At the r²SCAN level, NbB2 on Si(111) shows an interfacial energy of 1.36 J/m2.
At the r²SCAN level, a Zn contact to CdSe(101̄0) shows an interfacial energy of 0.295 J/m2.
At the r²SCAN level, PdSi on GaAs(110) shows an interfacial energy of 0.85 J/m2.
According to r²SCAN, Nb5Si3 on Ge(111) has an interfacial energy of 1.18 J/m2.
At the r²SCAN level, a RhBi₂ contact to ZnO(0001̄) shows an interfacial energy of 1.27 J/m2.
According to r²SCAN, Na on ZnO(000-1) has an interfacial energy of -0.61 J/m2.
According to r²SCAN, a Ta₃B₄ contact to O-terminated diamond(100) has an interfacial energy of -2.99 J/m2.
At the r²SCAN level, a HfNi₂Ga contact to ZnO(0001) shows an interfacial energy of -1.45 J/m2.
According to r²SCAN, a ZrNi₂Ga contact to c-BN(001) has an interfacial energy of 3.57 J/m2.
According to r²SCAN, a NiGe contact to H-terminated diamond(110) has an interfacial energy of 0.53 J/m2.
At the r²SCAN level, a ScB₁₂ contact to diamond(111) shows an interfacial energy of 1.72 J/m2.
According to r²SCAN, a Mo₈P₅ contact to SiGe(100) has an interfacial energy of 1.20 J/m2.
At the r²SCAN level, Ni on β-Ga2O3(010) shows an interfacial energy of 2.38 J/m2.
At the r²SCAN level, a MoSi₂ contact to diamond(100) shows an interfacial energy of 4.20 J/m2.
At the r²SCAN level, a TiIr₃ contact to 6H-SiC(0001) shows an interfacial energy of 1.33 J/m2.
At the r²SCAN level, RuAl on AlGaAs2(001) shows an interfacial energy of 1.05 J/m2.
According to r²SCAN, CuAl on SiGe(110) has an interfacial energy of 1.20 J/m2.
At the r²SCAN level, AuIn2 on Ge(111) shows an interfacial energy of 0.54 J/m2.
At the r²SCAN level, an ErGa₂ contact to Si(110) shows an interfacial energy of 0.84 J/m2.
According to r²SCAN, a TaB₂ contact to Si(100) has an interfacial energy of 1.46 J/m2.
According to r²SCAN, a Sc₅Si₃ contact to Ge(111) has an interfacial energy of -0.0173 J/m2.
According to r²SCAN, a Mg contact to β-Ga₂O₃(010) has an interfacial energy of -3.46 J/m2.
At the r²SCAN level, a CoAl contact to H-terminated diamond(110) shows an interfacial energy of 1.30 J/m2.
At the r²SCAN level, Mg on ZnTe(110) shows an interfacial energy of -0.233 J/m2.